{"formula": "interface between Tl and AlGaN2(10-10)", "xc": "r2SCAN", "interfacial energy [J/m2]": 1.81}
{"formula": "AuAgSr2P2", "sg": "P-6m2", "xc": "r2SCAN", "average QTAIM atomic volume of Sr [Å^3]": 18.5, "average QTAIM atomic volume of Ag [Å^3]": 22.8, "average QTAIM atomic volume of Au [Å^3]": 26.3, "average QTAIM atomic volume of P [Å^3]": 26.6}